We ran DFT-HSE06 on Si diffusing interstitially in BeO (space group P6₃mc) (wurtzite, net charge 0) (remark: The test that the top is a first-order saddle didn't settle) and found that its migration barrier (within the (0 0 1) plane) is 0.55 eV. When N migration by the interstitial mechanism in SrTiO3 (tetragonal, charge -1) is calculated with CCSD(T) embedded in RPA+ (remark: this method missed its lab check), the migration barrier (in all three dimensions) is 1.16 eV. We ran CCSD(T) embedded in RPA+ on O vacancy diffusion in Sc₂O₃ (bixbyite, doubly positive) (remark: not checked against measurements) and found that its migration barrier (one hop, over the shortest distance, 2.73 Å) is 1.00 eV. We ran DFT-HSE06 on Br diffusing interstitially in GeO₂ (space group P4₂/mnm) (rutile, singly negative) and found that its migration barrier (in all three dimensions) is 1.04 eV. We ran DFT-HSE06 on Cr migration by the interstitial mechanism in BAs (zinc-blende, charge +1, unpaired electrons: 5) (remark: this method missed its lab check) and found that its migration barrier (in all three dimensions) is 1.69 eV. We ran RPA+ on r2SCAN's orbitals on the B–vacancy pair moving on the C sublattice in C (diamond-cubic, singly negative, unpaired electrons: 2) (remark: The program warned of lost_moment; this method missed its lab check) and found that its migration barrier (in all three dimensions) is 4.19 eV. We ran DFT-HSE06 on the S–vacancy pair moving on the O sublattice in MgO (net charge 0) and found that its migration barrier (in all three dimensions) is 4.93 eV and its top of the highest hop in which the guest moves is 4.93 eV. When In migration by the vacancy mechanism in HfO2 (monoclinic, on Hf's site, paired with a vacancy of Hf, charge -5) is calculated with RPA+ on r2SCAN's orbitals (remark: The guest and the vacancy have formal charges of one sign, so they may repel, and be kept together only by the definition; this method missed its lab check), the migration barrier (along [0 0 1]) is 2.97 eV. We ran r2SCAN on a learned potential's paths on In vacancy diffusion in IrIn₆O₁₂ (space group R3̄) (ion charge: 3, path: the easiest) and found that its migration barrier is 1.85 eV. We ran DFT-r2SCAN on Cl diffusing interstitially in AlLaO₃ (space group R3̄c) (rhombohedral, singly negative) (remark: The lowest form's or the saddle's largest moves, in the smaller cell and then in HSE06, add up to over 0.8 Å, so HSE06's value is less sure) and found that its migration barrier (in all three dimensions) is 1.05 eV. We ran DFT-r2SCAN on Zr diffusing interstitially in Al₅Y₃O₁₂ (space group Ia3̄d) (garnet, doubly positive) (remark: At the highest saddle the closed shell isn't the lowest electronic state; If the spin changes on the way, to 2 unpaired electrons, the barrier in r2SCAN could be as low as 1.94 eV; If the spin changes on the way, to 2 unpaired electrons, the barrier in HSE06 could be as low as 2.12 eV) and found that its migration barrier (in all three dimensions) is 2.19 eV. We ran CCSD(T) embedded in RPA+ on Ti diffusing interstitially in InP (doubly positive, unpaired electrons: 2) and found that its migration barrier (in all three dimensions) is 1.19 eV. When Mg diffusing interstitially in SnO (space group P4/nmm) (tetragonal, doubly positive) is calculated with DFT-HSE06 (remark: r2SCAN's barrier changed by +0.50 eV from the smaller supercell to the larger, so it may not be converged in the cell's size), the migration barrier (in all three dimensions) is 1.25 eV. When Zr diffusing interstitially in SiC (4H, net charge 0, unpaired electrons: 2) is calculated with DFT-r2SCAN (remark: If the spin changes on the way, to 0 unpaired electrons, the barrier in r2SCAN could be as low as 1.45 eV; If the spin changes on the way, to 0 unpaired electrons, the barrier in HSE06 could be as low as 1.50 eV; this method missed its lab check), the migration barrier (within the (0 0 1) plane) is 1.93 eV. When Al migration by the interstitial mechanism in TiO2 (rutile, charge +3) is calculated with RPA+ on HSE06's orbitals (remark: this method missed its lab check), the migration barrier (along [0 0 1]) is 0.30 eV. When Br diffusing interstitially in Si₃N₄ (space group P6₃/m) (β-phase, singly positive) is calculated with DFT-r2SCAN, the migration barrier (along [0 0 1]) is 0.29 eV. We ran RPA+ on r2SCAN's orbitals on Si diffusing interstitially in ZnS (zinc-blende, net charge +4) (remark: In r2SCAN a form with the displaced host atom further from the guest, or the host further rearranged, lies up to 0.5 eV below the lowest compact form; this method missed its lab check) and found that its migration barrier (in all three dimensions) is 2.42 eV. We ran r2SCAN on a learned potential's paths on Be diffusing interstitially in BeCd₃S₄ (space group I4̄2m) (ion charge: 2, path: the easiest) and found that its migration barrier is 1.28 eV. We ran DFT-HSE06 on Ga migration by the interstitial mechanism in AlN (space group P63mc) (wurtzite, charge +3) and found that its migration barrier (within the (0 0 1) plane) is 1.45 eV. When Br diffusing interstitially in GaP (singly negative) is calculated with DFT-r2SCAN (remark: The lowest form's or the saddle's largest moves, in the smaller cell and then in HSE06, add up to over 0.8 Å, so HSE06's value is less sure; not checked against measurements), the migration barrier (in all three dimensions) is 1.14 eV. We ran r2SCAN on a learned potential's paths on Ni vacancy diffusion in ZnNi₇As₂ (space group I4/mmm) (path: the easiest) and found that its migration barrier is 0.84 eV. When Al diffusing interstitially in ordered Ga₀.₇₅Al₀.₂₅P (space group P4̄3m) (ion charge: 3, path: the easiest) is calculated with r2SCAN on a learned potential's paths, the migration barrier is 1.24 eV. We ran RPA+ on r2SCAN's orbitals on Al migration by the interstitial mechanism in SiGe (ordered zinc-blende, charge +1) (remark: At the highest saddle the closed shell isn't the lowest electronic state; If the spin changes on the way, to 2 unpaired electrons, the barrier in r2SCAN could be as low as 1.22 eV; r2SCAN's gap at that k-point is only 0.15 eV in one structure, and the RPA is unsure at small gaps) and found that its migration barrier (in all three dimensions) is 1.22 eV. When Fe diffusing interstitially in YF₃ (orthorhombic, net charge 0, unpaired electrons: 2) is calculated with DFT-HSE06 (remark: The lowest form's or the saddle's largest moves, in the smaller cell and then in HSE06, add up to over 0.8 Å, so HSE06's value is less sure; this method missed its lab check), the migration barrier (along [0 1 0]) is 0.26 eV. When Ag diffusing interstitially in Si₂N₂O (orthorhombic, net charge 0, unpaired electrons: 1) is calculated with DFT-r2SCAN (remark: this method missed its lab check), the migration barrier (along [0 0 1]) is 0.48 eV. When the S–vacancy pair moving on the O sublattice in La₂O₃ (hexagonal, net charge 0) is calculated with RPA+ on HSE06's orbitals (remark: At the highest saddle the closed shell isn't the lowest electronic state; In r2SCAN a state with 2 unpaired electrons is lower at the lowest form or the saddle, and no path was calculated in it; this method missed its lab check), the migration barrier (within the (0 0 1) plane) is 3.33 eV. We ran DFT-HSE06 on C migration by the vacancy mechanism in BN (hexagonal, on N's site, paired with a vacancy of N, charge 0) (remark: this method missed its lab check) and found that its migration barrier (in all three dimensions) is 6.14 eV. When Sn migration by the interstitial mechanism in Si (space group Fd-3m) (diamond-cubic, charge 0) is calculated with DFT-HSE06 (remark: In r2SCAN a form with the displaced host atom further from the guest, or the host further rearranged, lies up to 0.1 eV below the lowest compact form), the migration barrier (in all three dimensions) is 0.68 eV.